Calculated properties

We ran r²SCAN on K₃B₂V₃O₁₂ [P-62m] and found that its magnetic moment is 0.00 μB/formula unit.

When LaNi₂Al₅ [Immm] is calculated with r²SCAN, the magnetic moment per formula unit is 0.00 μB.

When stannite Ag₂CdGeSe₄ is calculated with r2SCAN+rVV10, the magnetic moment is 0.00 μB/formula unit.

When HfV₁₁O₁₈ [P1] is calculated with r²SCAN (remark: the magnetic order is undecided), the total spin moment per formula unit is 2.98 μB.

We ran r²SCAN on LiTl2FeF6 [Fm-3m] (remark: the magnetic order is undecided) and found that its magnetic moment is 5.0 μB per formula unit.

When Li₄Cr₃Ti₂V₃O₁₆ [P1] is calculated with r2SCAN+U, the magnetic moment is 0.00 μB per formula unit.

We ran r2SCAN+D4 on PH₄Cl [P6₃mc] and found that its net magnetic moment is 0.00 μB per formula unit.

We ran r²SCAN on FeCrO₃ [C2/m] and found that its net moment is 0.00 μB/formula unit.

When GdYAgIn [F-43m] is calculated with r²SCAN, the net magnetic moment is 0.00 μB/formula unit.

We ran r2SCAN+U on K₂CrF₅ [P4/mmm] and found that its total magnetic moment is 0.00 μB per formula unit.

When AuZr5N3 [P4/mmm] is calculated with PBE, the total spin moment is 0.00 μB per formula unit.

We ran MS-B86bl on Ca₃FeNb₂O₉ [P-3m1] (remark: another spin order may be lower) and found that its total spin moment per formula unit is 4.00 μB.

We ran r²SCAN on MgTaO [P-3m1] and found that its net moment is 0.00 μB/formula unit.

We ran r²SCAN on Ti₄Al₂CO [Pmma] and found that its net magnetic moment is 0.00 μB per formula unit.

We ran r2SCAN+rVV10 on wurtz-stannite AgCd₂GaS₄ and found that its net moment m per formula unit is 0.00 μ_B.

We ran r²SCAN on ZrTiGe [I4/mmm] and found that its total magnetic moment per formula unit is 0.00 μB.

We ran rVV10 on HfTiZr₄In₄ [P4/m] (remark: doubtful: the run may have ended in a false, metastable or unconverged electronic or spin state) and found that its net moment per formula unit is 0.00 μB.

When Li₃Fe(O₂)₃ [R-3] is calculated with r2SCAN+U, the magnetic moment per formula unit is 0.00 μB.

When Ca₆Ga₂Sb [Immm] is calculated with r²SCAN, the magnetic moment is 1.07 μB per formula unit.

We ran r2SCAN+rVV10 on Tl₃TaTe₄ [Pnma] and found that its total magnetic moment is 0.00 μB per formula unit.

We ran r2SCAN+rVV10 on In₂GeSe₅ [Pc] and found that its magnetic moment is 0.00 μB/formula unit.

When TeO [P42/mnm] is calculated with r2SCAN+rVV10, the magnetic moment is 0.00 μB/formula unit.

When Cs2AgAs [Cmcm] is calculated with r2SCAN+rVV10, the net magnetic moment is 0.00 μB per formula unit.

When half-Heusler MgCuBi is calculated with r²SCAN, the total magnetic moment is 0.00 μB/formula unit.

When La4FeGa [P-1] is calculated with r²SCAN, the total magnetic moment per formula unit is 0.00 μB.

When Li₂MgPb [Fm-3m] is calculated with r2SCAN+rVV10, the total spin moment per formula unit is 0.00 μB.

We ran PBEsol on Ti₃RhCo₂ [P4/mmm] and found that its net moment is 1.25 μB/formula unit.

When Pd₃GeO₈ [R-3m] is calculated with r²SCAN, the magnetic moment per formula unit is 0.00 μB.

We ran PBEsol on Co4Cu5Ni [P2/m] (remark: another spin order may be lower) and found that its magnetic moment is 6.97 μB/formula unit.

We ran r²SCAN on KRh₆Sn₄ [P-6m2] and found that its magnetic moment is 0.00 μB per formula unit.

We ran r²SCAN on cubic perovskite SrSnO₃ and found that its magnetic moment is 0.00 μB per formula unit.

When CsScO₂ [R-3m] is calculated with r²SCAN, the magnetic moment is 0.00 μB per formula unit.